Calculated properties

According to r2SCAN, BiAuO2 in P21/m has a frequency of the highest polar LO mode of 648 cm-1.
According to r2SCAN, Ag1 La6 Zn3 in P21/m has a mean atoms-in-molecules (AIM) charge on La of 0.85 e, a mean atoms-in-molecules (AIM) charge on Ag of -1.41 e and a mean atoms-in-molecules (AIM) charge on Zn of -1.23 e.
At the r2SCAN level, Cr4 Se8 Sn1 in R-3m shows an incompressibility of 42 GPa.
At the r2SCAN level, Cd1 P14 Sn1 in Pnma shows a nearest-neighbour spacing d(P–P) of 2.19 Å, a nearest-neighbour Cd–P distance of 2.59 Å and a nearest-neighbour Sn–P distance of 2.68 Å.
According to r2SCAN, Ba1 Pt2 Si2 in Fddd has a spectral extent of optical hyperbolicity of 0.00 eV and an average interband contribution to Im(ε) in the 800–2500 nm range of 34.
According to r2SCAN, a neutral Mn vacancy defect (VMn) in Ge1 Mn2 Pt5 in Pbam (Mn-rich) has a formation enthalpy of 1.74 eV.
At the r²SCAN+rVV10 with HSE06 band edges level, ZrSe2 on WS2 shows a CBO (ZrSe2 relative to WS2) of -1.086 eV.
According to HSE06, Cu1 H3 Li1 Na1 in P21/m has a theoretical bandgap energy of 3.20 eV.